Crystal & Space group & Functional & Result \\
\hline
VMn3Ir4 & Pmmm & r²SCAN & elastic constant C11 359 GPa; elastic constant C12 197 GPa; elastic constant C13 194 GPa; elastic constant C22 338 GPa; elastic constant C23 146 GPa; elastic constant C33 348 GPa \\
orthorhombic Yb2Tl & Pnma & r²SCAN & elastic constant C11 42.7 GPa; elastic constant C12 28.4 GPa; elastic constant C13 20.1 GPa; elastic constant C22 70.6 GPa; elastic constant C23 29.1 GPa; elastic constant C33 71.6 GPa \\
cubic LiTaOsSn & F-43m & r²SCAN & elastic constant C11 267 GPa; elastic constant C12 148 GPa; elastic constant C44 115 GPa \\
monoclinic Mn4GaAl5 & C2/m & r²SCAN & elastic constant C11 205 GPa; elastic constant C12 34.3 GPa; elastic constant C13 42.5 GPa; elastic constant C22 170 GPa; elastic constant C23 55.0 GPa; elastic constant C33 195 GPa \\
monoclinic SrS2 & C2/c & r²SCAN+rVV10 & elastic constant C44 33.4 GPa; elastic constant C55 15.8 GPa; elastic constant C66 21.8 GPa; elastic constant C15 0.0 GPa; elastic constant C25 5.7 GPa; elastic constant C35 2.1 GPa \\
hexagonal La7Rh3 & P63mc & r²SCAN & elastic constant C11 67.9 GPa; elastic constant C12 41.9 GPa; elastic constant C13 31.9 GPa; elastic constant C33 64.2 GPa; elastic constant C44 9.8 GPa \\
hexagonal AgAuAl2O4 & P-6m2 & r²SCAN & elastic constant C11 322 GPa; elastic constant C12 97.3 GPa; elastic constant C13 84.5 GPa; elastic constant C33 509 GPa; elastic constant C44 23.3 GPa \\
tetragonal Cu5SiSb & P4/mmm & r²SCAN & elastic constant C11 204 GPa; elastic constant C12 67.8 GPa; elastic constant C13 99.1 GPa; elastic constant C33 178 GPa; elastic constant C44 54.7 GPa; elastic constant C66 24.0 GPa \\
tetragonal PdZnAl & I4mm & r²SCAN & elastic constant C11 164 GPa; elastic constant C12 146 GPa; elastic constant C13 109 GPa; elastic constant C33 211 GPa; elastic constant C44 83.9 GPa; elastic constant C66 62.2 GPa \\
half-Heusler LiAlGe & - & r²SCAN & elastic constant C11 133 GPa; elastic constant C12 27.2 GPa; elastic constant C44 62.9 GPa \\
orthorhombic DyCuS2 & Pnma & r²SCAN & elastic constant C11 114 GPa; elastic constant C12 47.7 GPa; elastic constant C13 64.2 GPa; elastic constant C22 138 GPa; elastic constant C23 50.0 GPa; elastic constant C33 137 GPa \\
orthorhombic La4IrTe3 & Cmmm & r²SCAN+rVV10 & elastic constant C11 88.1 GPa; elastic constant C13 55.8 GPa; elastic constant C33 100 GPa; elastic constant C44 20.2 GPa \\
monoclinic LaFeGeSi & P21/m & r²SCAN & elastic constant C46 2.6 GPa \\
rhombohedral Mg2FeNbO6 & R3 & r²SCAN+U and HSE06 & elastic constant C11 311 GPa; elastic constant C12 130 GPa; elastic constant C13 99.2 GPa; elastic constant C33 274 GPa; elastic constant C44 75.3 GPa; elastic constant C14 17.2 GPa \\
SrFe2(SeO3)4 & P2/m & r²SCAN+U & elastic constant C44 24.4 GPa; elastic constant C55 39.0 GPa; elastic constant C66 23.0 GPa; elastic constant C15 -13.9 GPa; elastic constant C25 0.1 GPa; elastic constant C35 9.3 GPa \\
monoclinic Hf3O3N2 & Cm & r²SCAN & elastic constant C46 -0.3 GPa \\
triclinic ZnP4O11 & P-1 & r²SCAN & elastic constant C11 89.7 GPa; elastic constant C12 6.6 GPa; elastic constant C13 13.6 GPa; elastic constant C22 90.2 GPa; elastic constant C23 16.2 GPa; elastic constant C33 79.9 GPa \\
orthorhombic CsAuTe & Pmma & r²SCAN+rVV10 & elastic constant C11 21.3 GPa; elastic constant C12 12.2 GPa; elastic constant C13 15.8 GPa; elastic constant C22 25.3 GPa; elastic constant C23 12.0 GPa; elastic constant C33 25.4 GPa \\
Ba2Cu2HfS5 & C2/m & r²SCAN & elastic constant C44 29.6 GPa; elastic constant C55 35.8 GPa; elastic constant C66 42.4 GPa; elastic constant C15 2.4 GPa; elastic constant C25 1.5 GPa; elastic constant C35 -2.8 GPa \\
orthorhombic Ta5Ru6Rh & Immm & r²SCAN & elastic constant C11 401 GPa; elastic constant C12 226 GPa; elastic constant C13 202 GPa; elastic constant C22 375 GPa; elastic constant C23 215 GPa; elastic constant C33 401 GPa \\
monoclinic Mg4Pd2Sn3 & C2/m & r²SCAN & elastic constant C46 -12.4 GPa \\
monoclinic Ba2V3O9 & P21 & PBEsol+U & elastic constant C44 31.4 GPa; elastic constant C55 33.9 GPa; elastic constant C66 34.5 GPa; elastic constant C15 0.1 GPa; elastic constant C25 -3.0 GPa; elastic constant C35 -4.0 GPa \\
monoclinic CuBF4 & P21/c & r²SCAN & elastic constant C46 0.8 GPa \\
hexagonal KPb2 & P63/mmc & r²SCAN & elastic constant C11 44.9 GPa; elastic constant C12 17.5 GPa; elastic constant C13 15.2 GPa; elastic constant C33 44.5 GPa; elastic constant C44 10.2 GPa \\